Within r²SCAN, La₂Ni₂Si [No. 71] is found to have a states at the Fermi level per eV per atom of its element (La 5d) of 0.76, a states at the Fermi level per eV per atom of its element (La 4f) of 0.078, a states at the Fermi level per eV per atom of its element (Ni 3d) of 0.33 and a states at the Fermi level per eV per atom of its element (Si 3p) of 0.37.

Free carriers (electrons) in rock-salt praseodymium nitride was studied in r²SCAN + SOC (remark: The undoped crystal's own electrons and holes change the coefficient by 10 μV/K or more up to 10¹⁹ per cm³ at 300 K, up to 10¹⁹ at 600 K and up to 10²⁰ at 900 K, and the second set's often at heavier doping and lower temperature too. Those values hang on the gap, and on giving electrons and holes the same relaxation time. r2SCAN usually makes a gap too narrow. In the DFT code and without spin-orbit coupling, HSE06 gives these bands a gap of 0.54 eV), where its highest power factor over relaxation time (with a coefficient of at least 100 microvolt per K, 600 K) equals 18 ×10¹⁰ W/(m K² s) and its highest power factor over relaxation time (with a coefficient of at least 100 microvolt per K, 900 K) equals 33 ×10¹⁰ W/(m K² s).

Ba2CoTaO6 [Immm] was studied in r²SCAN+U, where its largest spin moment within a sphere equals 3.05 μB.

MnF4 [Pnma] was studied in r²SCAN+U+rVV10, where its mean electron effective mass equals 1.80 m_e.

Zr₂Cu₂In [No. 65] was studied in r²SCAN, where its mean Bader charge (Zr) equals 1.36 e, its mean Bader charge (Cu) equals -0.99 e and its mean Bader charge (In) equals -0.75 e.

Within rev-vdW-DF2, tin monosulfide [No. 129] (P4/nmm starting geometry) is found to have a formation energy of -0.47 eV/atom. In the lab, SnS (Pnma) shows a formation enthalpy of -100 kJ/mol (298 K).

Within r²SCAN, α-lithium orthoborate (at the r2SCAN+D4 geometry) (remark: of the electrons alone, at long wavelengths) is found to have a refractive index of 1.59 and a birefringence of 0.0674.

Within r²SCAN, Ra2Ca(BO3)2 [C2/m] is found to have a volume of 14.5 Å³/atom.

Mg15In4Al [P4/mmm] was studied in r²SCAN, where its resistivity times mean free path along worst axis equals 11.2 ×10⁻¹⁶ Ω m².

Within r²SCAN, the (101) surface of ZrTa2N [P4/nmm] (ending in Zr over Ta) is found to have an outer atoms move out from slab middle (Zr) of -0.25 Å.

PbSc₂Te₄ [No. 141] was studied in r²SCAN+rVV10, where its density equals 6.06 g/cm³, its energy above competing phases equals 102 meV/atom and its cohesive energy equals 4.15 eV/atom.

Hf3Ir2Sn3 [P-62m] was studied in r²SCAN, where its field gradient Vzz (Sn) equals -10.8 ×10²¹ V/m² and its field gradient's asymmetry (Sn) equals 0.01.

zirconium nitride [No. 189] was studied in PBEsol, where its lowest optical phonon at the zone centre (negative if imaginary) equals 144.1 cm⁻¹.

Within r²SCAN+U, vanadium oxydifluoride [No. 1] is found to have an energy above hull of 20 meV/atom and a density of 3.50 g/cm³. Experiment gives VOF2 (phase not stated) a density of 3.396 g/cm³ (293 K, pycnometry).

Within PBEsol+D3(BJ), CaAu₂GaAl [No. 119] is found to have a calculated band gap of 0.00 eV.

TlPdNpTe3 [P21/m] was studied in r²SCAN+rVV10, where its states at Fermi level with spin-orbit coupling equals 0.47 per eV per atom.